Task: estimate the r²SCAN result for Mn$_4$MoTi$_3$ [P4/mmm].
Answer: energy of cohesion 4.14 eV per atom, total density of states (TDOS) at E$_F$ 0.49 per eV per atom, unenhanced Sommerfeld coefficient γ 9.20 mJ/(mol K²) and crystallographic density D$_x$ 7.17 g/cm^3

Q: What does r²SCAN give for Ce₂CuIn₈ [P4/mmm]?
A: The energy of cohesion is 3.24 eV per atom, the total density of states (TDOS) at E$_F$ is 0.53 per eV per atom, the unenhanced Sommerfeld coefficient γ is 13.6 mJ/(mol K²) and the crystallographic density D$_x$ is 7.71 g/cm^3.

Task: estimate the r²SCAN result for Ce$_3$Si$_2$ [P4/mbm].
Answer: energy of cohesion 4.89 eV per atom, total density of states (TDOS) at E$_F$ 1.16 per eV per atom, unenhanced Sommerfeld coefficient γ 13.65 mJ/(mol K²) and crystallographic density D$_x$ 6.14 g/cm^3
As measured, it has a density of 5.979 g/cm³ (X-ray).

Q: What does r²SCAN+rVV10 give for CaAs [P6$_3$/mmc]?
A: The energy of cohesion is 3.90 eV per atom, the total density of states (TDOS) at E$_F$ is 0.23 per eV per atom, the unenhanced Sommerfeld coefficient γ is 1.08 mJ/(mol K²) and the crystallographic density D$_x$ is 3.71 g/cm^3.

Task: estimate the r²SCAN result for SnIn$_{11}$ [P6/mmm].
Answer: energy of cohesion 2.44 eV per atom, total density of states (TDOS) at E$_F$ 0.46 per eV per atom, unenhanced Sommerfeld coefficient γ 13.1 mJ/(mol K²), crystallographic density D$_x$ 7.18 g/cm^3 and DFT+SOC formation energy 0.036 eV per atom

Task: estimate the r²SCAN result for ScAuZn [P-6m2].
Answer: energy of cohesion 3.61 eV per atom, total density of states (TDOS) at E$_F$ 0.47 per eV per atom, unenhanced Sommerfeld coefficient γ 3.33 mJ/(mol K²), crystallographic density D$_x$ 9.47 g/cm^3 and DFT+SOC formation energy -0.665 eV per atom

Q: What does r²SCAN give for GaIn$_8$Ag$_3$ [Pm-3m]?
A: The energy of cohesion is 2.60 eV per atom, the total density of states (TDOS) at E$_F$ is 0.32 per eV per atom, the unenhanced Sommerfeld coefficient γ is 9.2 mJ/(mol K²) and the crystallographic density D$_x$ is 7.47 g/cm^3.

Task: estimate the r²SCAN result for Sn$_4$In$_{15}$Ca [P4/mmm].
Answer: energy of cohesion 2.58 eV per atom, total density of states (TDOS) at E$_F$ 0.44 per eV per atom, unenhanced Sommerfeld coefficient γ 21.0 mJ/(mol K²), crystallographic density D$_x$ 6.98 g/cm^3 and DFT+SOC formation energy -0.028 eV per atom

Task: estimate the r²SCAN result for HfTa3Mn8 [P3m1].
Answer: energy of cohesion 4.75 eV per atom, total density of states (TDOS) at E$_F$ 0.66 per eV per atom, unenhanced Sommerfeld coefficient γ 18.7 mJ/(mol K²), crystallographic density D$_x$ 11.04 g/cm^3 and DFT+SOC formation energy -0.088 eV per atom

Task: estimate the r²SCAN result for InZn$_2$TiHf [Amm2].
Answer: energy of cohesion 3.53 eV per atom, total density of states (TDOS) at E$_F$ 0.47 per eV per atom, unenhanced Sommerfeld coefficient γ 5.60 mJ/(mol K²), crystallographic density D$_x$ 8.97 g/cm^3 and DFT+SOC formation energy -0.257 eV per atom

Q: What does r²SCAN give for In$_{12}$ZnCa$_3$ [P4/mmm]?
A: The energy of cohesion is 2.56 eV per atom, the total density of states (TDOS) at E$_F$ is 0.38 per eV per atom, the unenhanced Sommerfeld coefficient γ is 14.6 mJ/(mol K²) and the crystallographic density D$_x$ is 6.44 g/cm^3.

Q: What does r²SCAN give for Sr5Ca2 [C2/c]?
A: The energy of cohesion is 1.88 eV per atom, the total density of states (TDOS) at E$_F$ is 0.47 per eV per atom, the unenhanced Sommerfeld coefficient γ is 7.84 mJ/(mol K²) and the crystallographic density D$_x$ is 2.34 g/cm^3.

Q: What does r²SCAN give for Pt$_3$Rh$_3$Np$_2$ [Pmmm]?
A: The energy of cohesion is 6.01 eV per atom, the total density of states (TDOS) at E$_F$ is 1.02 per eV per atom, the unenhanced Sommerfeld coefficient γ is 19.20 mJ/(mol K²), the crystallographic density D$_x$ is 16.7 g/cm^3 and the DFT+SOC formation energy is -0.753 eV per atom.

Q: What does r²SCAN give for NiMn$_3$Nb$_2$ [P6$_3$/mmc]?
A: The energy of cohesion is 4.63 eV per atom, the total density of states (TDOS) at E$_F$ is 0.95 per eV per atom, the unenhanced Sommerfeld coefficient γ is 13.38 mJ/(mol K²) and the crystallographic density D$_x$ is 7.96 g/cm^3.

Task: estimate the r²SCAN result for Ga$_3$AuHf$_2$ [Cm].
Answer: energy of cohesion 4.62 eV per atom, total density of states (TDOS) at E$_F$ 0.40 per eV per atom, unenhanced Sommerfeld coefficient γ 5.64 mJ/(mol K²), crystallographic density D$_x$ 12.09 g/cm^3 and DFT+SOC formation energy -0.528 eV per atom

Q: What does r²SCAN give for In$_4$Ge [C2/m]?
A: The energy of cohesion is 2.58 eV per atom, the total density of states (TDOS) at E$_F$ is 0.38 per eV per atom, the unenhanced Sommerfeld coefficient γ is 4.45 mJ/(mol K²) and the crystallographic density D$_x$ is 7.01 g/cm^3.

Q: What does r²SCAN give for GaCr$_3$ [Pm-3n]?
A: The energy of cohesion is 3.33 eV per atom, the total density of states (TDOS) at E$_F$ is 0.41 per eV per atom, the unenhanced Sommerfeld coefficient γ is 3.88 mJ/(mol K²) and the crystallographic density D$_x$ is 6.53 g/cm^3.

Task: estimate the r²SCAN result for Zr$_4$HfSc$_3$ [Pmn2$_1$].
Answer: energy of cohesion 5.14 eV per atom, total density of states (TDOS) at E$_F$ 1.07 per eV per atom, unenhanced Sommerfeld coefficient γ 20.24 mJ/(mol K²), crystallographic density D$_x$ 5.96 g/cm^3 and DFT+SOC formation energy 0.006 eV per atom

Task: estimate the r²SCAN+rVV10 result for NpTlCsTe$_3$ [P2$_1$/m].
Answer: energy of cohesion 3.60 eV per atom, total density of states (TDOS) at E$_F$ 0.25 per eV per atom, unenhanced Sommerfeld coefficient γ 3.54 mJ/(mol K²), crystallographic density D$_x$ 6.69 g/cm^3 and DFT+SOC formation energy -0.969 eV per atom

Q: What does r²SCAN give for AlMn$_5$Ti$_4$ [P4/mmm]?
A: The energy of cohesion is 4.02 eV per atom, the total density of states (TDOS) at E$_F$ is 0.80 per eV per atom, the unenhanced Sommerfeld coefficient γ is 18.9 mJ/(mol K²) and the crystallographic density D$_x$ is 5.90 g/cm^3.

Task: estimate the r²SCAN result for Ga$_4$In$_5$Cd [P4/mmm].
Answer: energy of cohesion 2.35 eV per atom, total density of states (TDOS) at E$_F$ 0.36 per eV per atom, unenhanced Sommerfeld coefficient γ 8.6 mJ/(mol K²) and crystallographic density D$_x$ 7.12 g/cm^3

Task: estimate the r²SCAN result for NiAs-type nickel polonide (NiPo).
Answer: energy of cohesion 3.37 eV per atom, total density of states (TDOS) at E$_F$ 0.60 per eV per atom, unenhanced Sommerfeld coefficient γ 2.84 mJ/(mol K²), crystallographic density D$_x$ 11.01 g/cm^3 and DFT+SOC formation energy 0.138 eV per atom

Task: estimate the r²SCAN result for Mg2In9Sn [P4/mmm].
Answer: energy of cohesion 2.38 eV per atom, total density of states (TDOS) at E$_F$ 0.37 per eV per atom, unenhanced Sommerfeld coefficient γ 10.6 mJ/(mol K²), crystallographic density D$_x$ 6.62 g/cm^3 and DFT+SOC formation energy -0.021 eV per atom

Q: What does r²SCAN give for AlIn$_2$ [I4/mcm]?
A: The energy of cohesion is 2.71 eV per atom, the total density of states (TDOS) at E$_F$ is 0.41 per eV per atom, the unenhanced Sommerfeld coefficient γ is 2.91 mJ/(mol K²) and the crystallographic density D$_x$ is 6.08 g/cm^3.

Task: estimate the r²SCAN result for GdFe4B [P6/mmm].
Answer: energy of cohesion 4.97 eV per atom, total density of states (TDOS) at E$_F$ 0.39 per eV per atom, unenhanced Sommerfeld coefficient γ 5.52 mJ/(mol K²) and crystallographic density D$_x$ 8.18 g/cm^3

Q: What does r²SCAN give for Ga$_2$NiYb [Cmcm]?
A: The energy of cohesion is 3.69 eV per atom, the total density of states (TDOS) at E$_F$ is 0.90 per eV per atom, the unenhanced Sommerfeld coefficient γ is 8.52 mJ/(mol K²), the crystallographic density D$_x$ is 8.99 g/cm^3 and the DFT+SOC formation energy is -0.617 eV per atom.

Q: What does r²SCAN give for InRh$_2$Ba [R-3m]?
A: The energy of cohesion is 4.23 eV per atom, the total density of states (TDOS) at E$_F$ is 0.89 per eV per atom, the unenhanced Sommerfeld coefficient γ is 8.40 mJ/(mol K²) and the crystallographic density D$_x$ is 7.34 g/cm^3.

Q: What does r²SCAN give for Ti3Mn5B2 [P4/mbm]?
A: The energy of cohesion is 4.60 eV per atom, the total density of states (TDOS) at E$_F$ is 0.43 per eV per atom, the unenhanced Sommerfeld coefficient γ is 10.1 mJ/(mol K²) and the crystallographic density D$_x$ is 6.15 g/cm^3.

Q: What does r²SCAN give for Ga$_2$Au$_2$HfSc [P-6m2]?
A: The energy of cohesion is 4.49 eV per atom, the total density of states (TDOS) at E$_F$ is 0.49 per eV per atom, the unenhanced Sommerfeld coefficient γ is 6.96 mJ/(mol K²), the crystallographic density D$_x$ is 11.55 g/cm^3 and the DFT+SOC formation energy is -0.705 eV per atom.

Q: What does r²SCAN give for In8GaSn2 [Immm]?
A: The energy of cohesion is 2.53 eV per atom, the total density of states (TDOS) at E$_F$ is 0.41 per eV per atom, the unenhanced Sommerfeld coefficient γ is 10.7 mJ/(mol K²), the crystallographic density D$_x$ is 6.94 g/cm^3 and the DFT+SOC formation energy is 0.066 eV per atom.

Q: What does r²SCAN give for AgIn5 [P4/mmm]?
A: The energy of cohesion is 2.47 eV per atom, the total density of states (TDOS) at E$_F$ is 0.46 per eV per atom, the unenhanced Sommerfeld coefficient γ is 6.42 mJ/(mol K²) and the crystallographic density D$_x$ is 7.77 g/cm^3.

Task: estimate the r²SCAN result for CaBa$_5$ [P4/mmm].
Answer: energy of cohesion 2.05 eV per atom, total density of states (TDOS) at E$_F$ 0.77 per eV per atom, unenhanced Sommerfeld coefficient γ 10.92 mJ/(mol K²) and crystallographic density D$_x$ 3.18 g/cm^3